Calculated properties

## In₂NTe (P4/mmm)
DFT-PBEsol results
volume of the conventional unit cell (Z = 1): 87.59 Å³
volume per atom: 21.90 Å³

## Ni2AlSi3 (C2221)
SevenNet-l3i5 (machine-learned potential) results
volume of the conventional unit cell (Z = 4): 318.3 Å³

## BiNbSbSe6 (P3m1)
r2SCAN+rVV10 results
volume of the conventional unit cell: 230.8 Å³
number of formula units Z: 1

## Co₂Sn₂Zr (Pmmn)
DFT-r2SCAN results
volume of the conventional unit cell (10 atoms): 176.9 Å³

## Li₃N₃O (R3m)
r2SCANh results
volume of the conventional unit cell (hexagonal axes, Z = 3): 218.8 Å³

## AlGaN₄Sc₂ (P3m1)
DFT-PBEsol results
volume of the conventional unit cell: 100.2 Å³
number of atoms in the cell: 8
volume per atom: 12.52 Å³

## Ba₃O₁₅Sr₂Ti₅ (C2/m)
B3LYP results
volume of the conventional unit cell (50 atoms): 632.0 Å³

## S (P3₂21)
r2SCAN+rVV10 results
volume of the conventional unit cell: 74.08 Å³
number of atoms in the cell: 3

## B2 AgSc (Pm3̄m)
TPSS results
volume of the conventional unit cell (Z = 1): 39.64 Å³

## HfMgZn₄ (P6/mmm)
DFT-r2SCAN results
volume of the conventional unit cell (6 atoms): 99.18 Å³
volume per atom: 16.53 Å³

## AuCl₅Fr₂ (P4/mmm)
DFT-r2SCAN results
remark: doubtful: it relaxed to a cell whose proportions differ from the given one's by over 8%
volume of the conventional unit cell: 295.6 Å³
number of formula units Z: 1

## AgAl₄Ba₂Mg (C2/m)
PET-OMAD-S (machine-learned potential) results
volume of the conventional unit cell (Z = 2): 436.7 Å³

## RhRuSnZr (F4̄3m)
DFT-r2SCAN results
volume of the conventional unit cell: 271.2 Å³
number of formula units Z: 4
volume per atom: 16.95 Å³

## InLi₂Rh (F4̄3m)
DFT-r2SCAN results
volume of the conventional unit cell: 245.8 Å³
number of atoms in the cell: 16

## cubic perovskite KNbO₃
DFT-PBEsol results
volume of the conventional unit cell (Z = 1): 63.57 Å³
volume per atom: 12.71 Å³

## Au₃In₂Sn (C2/m)
PET-OMat-S (machine-learned potential) results
volume of the conventional unit cell (12 atoms): 272.4 Å³

## Al₃VZr₂ (R3̄m)
DFT-r2SCAN results
volume of the conventional unit cell (hexagonal axes, 18 atoms): 321.8 Å³
volume per atom: 17.88 Å³

## K2Ag(CN)2 (P-1)
DFT-r2SCAN results
volume of the conventional unit cell: 400.1 Å³
number of formula units Z: 2
volume per atom: 28.58 Å³

## AgCaCuY (F4̄3m)
DFT (LDA) results
volume of the conventional unit cell: 334.9 Å³
number of formula units Z: 4
volume per atom: 20.93 Å³

## Hf₃N₆TaTi₂ (C2/m)
DFT-PBEsol results
volume of the conventional unit cell (24 atoms): 254.2 Å³

## AuCu₂S₄Sb (Fmm2)
PET-OMat-S (machine-learned potential) results
volume of the conventional unit cell (32 atoms): 678.1 Å³

## Fe₃Ir₅ (Cmmm)
DFT-r2SCAN results
volume of the conventional unit cell: 217.3 Å³
number of formula units Z: 2

## Al₂Ni (P3̄m1)
DFT-PBEsol results
volume of the conventional unit cell (3 atoms): 40.67 Å³
volume per atom: 13.56 Å³

## Hf₃O₂Zr₃ (P1)
DFT-r2SCAN results
volume of the conventional unit cell: 139.9 Å³
number of formula units Z: 1

## CdHgSe₂ (Cm)
DFT-PBEsol results
volume of the conventional unit cell (16 atoms): 455.8 Å³

## AgLi₂O₄U (I4/mmm)
r2SCAN+U results
volume of the conventional unit cell (Z = 2): 192.8 Å³

## AlFeNbNi (F4̄3m)
DFT-r2SCAN results
volume of the conventional unit cell (Z = 4): 211.8 Å³
volume per atom: 13.24 Å³

## Au₅Li₄ (I4/mmm)
DFT-r2SCAN results
volume of the conventional unit cell: 283.0 Å³
number of atoms in the cell: 18

## InB2N3 (Fmm2)
DFT (LDA) results
volume of the conventional unit cell (Z = 4): 279.1 Å³

## CaMg₂Si₂Sr (P4mm)
DFT-r2SCAN results
volume of the conventional unit cell: 147.2 Å³
number of formula units Z: 1

## LaO₁₂Y₇ (C2/c)
DFT-HSE06 results
volume of the conventional unit cell (Z = 4): 1218 Å³
volume per atom: 15.23 Å³

## L12 HfRh₃
optB86b-vdW results
volume of the conventional unit cell (Z = 1): 60.04 Å³